DFT results

formula; symmetry; system; method; surface energy [J/m²]
Zr2VCo2IrGeBi2; Imm2; (100) surface, no spin; r2SCAN meta-GGA; 1.3
Pd2ZnSi; P2_1; (410) surface; r2SCAN meta-GGA; 1.3
MoB; P21/m; (10-1) surface; r2SCAN meta-GGA; 2.7
U(P2S6)2; I4_1/a; (101) surface, 2 S termination above S and P; r2SCAN+rVV10; 0.3
Ta3Mn7FeAl; P3m1; (01-11) surface; r2SCAN meta-GGA; 2.4
Hf3Zr2Ni2; Cmmm; (100) surface, non-spin-polarized; r2SCAN meta-GGA; 1.8
Zn2SnO4; Pnma; (010) surface; r2SCAN meta-GGA; 0.6
CaMgO2; Pmmn; (102) surface; r2SCAN meta-GGA; 0.8
BaSiN2; Cmce; (021) surface, SiN2 termination above Ba; r2SCAN meta-GGA; 1.1
MnCu2Ga; Fm-3m; (110) surface, slab thickness = 8.3 Å; SevenNet-l3i5 (machine-learned potential); 1.1
AgInTeSe; I2_12_12_1; (101) surface; r2SCAN meta-GGA; 0.3
CoMn4N5; I4/m; (310) surface; r2SCAN meta-GGA; 1.0
Ca2Ru2O7; Fd-3m; (110) surface; r2SCAN meta-GGA; 1.3
Ho7PtI12; R-3; (11-20) surface, I termination above I; r2SCAN+rVV10; 0.3
wolframite-type GaTaO4; -; (010) surface, slab thickness = 11.2 Å; GGA-PBEsol; 1.4
LuRuGe; P-62m; (10-11) surface; r2SCAN meta-GGA; 1.9